First-principles data

## VMoCoPt in Pmmm
r²SCAN results
(ρλ)_max (worst transport axis): 13.1 ×10⁻¹⁶ Ω m²

## MnTi2Te4 in C2/m, no. 12
r²SCAN results
(ρλ)_max (worst transport axis): 140 ×10⁻¹⁶ Ω m²
spin polarisation of the current: -3 %

## Sc3Mg2Pd3 in P63/mcm
r²SCAN results
(ρλ)_max (worst transport axis): 18.5 ×10⁻¹⁶ Ω m²

## Ti3CPN in P-3m1
r²SCAN results
(ρλ)_max (worst transport axis): 33.8 ×10⁻¹⁶ Ω m²

## Ba2AgSn7 in P-4m2, no. 115
r²SCAN results
(ρλ)_max (worst transport axis): 170 ×10⁻¹⁶ Ω m²

## CoNiPd4 in Cmmm, no. 65
r²SCAN results
(ρλ)_max (worst transport axis): 12.9 ×10⁻¹⁶ Ω m²
spin polarisation of the current: 43 %

## Hf3CoGa3Ge2 in P-62m, no. 189
r²SCAN results
(ρλ)_max (worst transport axis): 22.8 ×10⁻¹⁶ Ω m²
spin polarisation of the current: -24 %

## ZrPdAl in Cmcm, no. 63
r²SCAN results
(ρλ)_max (worst transport axis): 14.6 ×10⁻¹⁶ Ω m²

## LaNiCuIn2 in P4/nmm, no. 129
r²SCAN results
(ρλ)_max (worst transport axis): 21.7 ×10⁻¹⁶ Ω m²

## Sr2Mg6Zn in C2/m, no. 12
r²SCAN results
(ρλ)_max (worst transport axis): 20.4 ×10⁻¹⁶ Ω m²

## EuCuO2 in R-3m, no. 166
r2SCAN+U results
(ρλ)_max (worst transport axis): 342 ×10⁻¹⁶ Ω m²
spin polarisation of the current: 100 %

## Ca2Pd2Sb in C2/c
r²SCAN results
(ρλ)_max (worst transport axis): 41.2 ×10⁻¹⁶ Ω m²

## Hf2MnAl3 in R-3m, no. 166
r²SCAN results
(ρλ)_max (worst transport axis): 30.6 ×10⁻¹⁶ Ω m²

## Ba2Ir3Al9 in C2/c, no. 15
r²SCAN results
(ρλ)_max (worst transport axis): 82.9 ×10⁻¹⁶ Ω m²

## Er2Pd2In in P4/mbm
r²SCAN results
(ρλ)_max (worst transport axis): 23.0 ×10⁻¹⁶ Ω m²

## Zr2Co in C2/m, no. 12
r²SCAN results
(ρλ)_max (worst transport axis): 22.7 ×10⁻¹⁶ Ω m²